DFT results

According to r²SCAN, B2 MgHg has an energy of formation of -0.23 eV per atom. When MgHg (Pm-3m) is measured, the formation enthalpy is -56.3 kJ/mol for MgHg (298 K, Knudsen effusion mass spectrometry).
At the PBE level, monoclinic LaLuNi4B4 (space group C2) shows an energy of formation of -0.49 eV per atom.
At the PBE level, Fe5Pd3B (space group P-62m) shows an energy of formation of 0.06 eV per atom.
At the r²SCAN level, orthorhombic LiCuF4 (space group P21212) shows an energy of formation of -2.19 eV per atom.
According to PBE, tetragonal CrNi4Cu2Al (space group I4/mmm) has an energy of formation of -0.15 eV per atom.
According to r²SCAN+rVV10, orthorhombic TiCuSi (space group Pnma) has an energy of formation of -0.58 eV per atom.
At the r²SCAN+rVV10 level, epsilon-TaN (space group P-62m) shows an energy of formation of -1.43 eV per atom. In experiments on TaN (phase not stated), the formation enthalpy is -243.3 kJ/mol (298 K).
At the HSE06+D3 level, orthorhombic SiS2 (space group Pna21) shows an energy of formation of -0.71 eV per atom. As measured, SiS2 (Ibam) has a formation enthalpy of -250.6 kJ/mol (298 K).
According to r²SCAN, NaLiMoO4 (space group P31c) has an energy of formation of -2.25 eV per atom.
At the r²SCAN level, Sc3Ga3Al2O12 (space group Ia-3d) shows an energy of formation of -3.02 eV per atom.
According to r²SCAN+rVV10, tetragonal NaTcAs (space group P4/nmm) has an energy of formation of -0.34 eV per atom.
According to PBEsol, tetragonal Os2Au3GaAl2 (space group P4/mmm) has an energy of formation of -0.23 eV per atom.
At the r²SCAN+rVV10 level, orthorhombic Ta2O4IBr (space group Amm2) shows an energy of formation of -2.45 eV per atom.
At the r²SCAN level, hexagonal LiZn2Al (space group P-6m2) shows an energy of formation of -0.04 eV per atom.
According to r²SCAN, hexagonal CuS (space group P63mc) has an energy of formation of -0.26 eV per atom. In the lab, CuS (P63/mmc) shows a formation enthalpy of -53.1 kJ/mol (298 K).
According to r²SCAN, Mg2Ti2C (space group P-3m1) has an energy of formation of -0.45 eV per atom.
According to LDA, Rb3VO8 (space group I-42m) has an energy of formation of -1.60 eV per atom.
At the HSE06+D3 level, hexagonal SnSe (space group P63mc) shows an energy of formation of -0.41 eV per atom. Experiment gives SnSe (Pnma) a formation enthalpy of -88.7 kJ/mol (298.15 K).
According to r²SCAN, hexagonal Hf3Zr3ReSb2 (space group P-62m) has an energy of formation of -0.54 eV per atom.
According to r²SCAN, tetragonal Mn2IrPt2Cu3 (space group P4/mmm) has an energy of formation of -0.34 eV per atom.
According to PBE, trigonal LaGeTaO6 (space group P312) has an energy of formation of -2.67 eV per atom.
According to PBEsol, monoclinic TiWO4 (space group C2/m) has an energy of formation of -2.55 eV per atom.
According to PBEsol, cubic RuNiAl2 (space group Fm-3m) has an energy of formation of -0.68 eV per atom.
According to PBE, monoclinic HfTa2B6 (space group C2/m) has an energy of formation of -0.78 eV per atom.
At the r²SCAN level, trigonal Os2PtBe (space group P3m1) (no spin) shows an energy of formation of -0.15 eV per atom.
At the PBE level, hexagonal TbPdIn (space group P-62m) shows an energy of formation of -0.82 eV per atom.
According to r²SCAN, tetragonal ThMgAl (space group I4/mmm) has an energy of formation of -0.23 eV per atom.
According to r²SCAN, SrPt2B2 (space group I4/mmm) has an energy of formation of -0.42 eV per atom.
According to r²SCAN+rVV10, orthorhombic InGaI2 (space group Amm2) has an energy of formation of -0.41 eV per atom.
According to PBE, rhombohedral CaHfN2 (space group R-3m) has an energy of formation of -1.55 eV per atom.
At the PET-OMAD-S (machine-learned potential) level, C1b MgAgAs shows an energy of formation of -0.22 eV per atom.
According to PBEsol, LiSrVO4 (space group I-4) has an energy of formation of -2.70 eV per atom.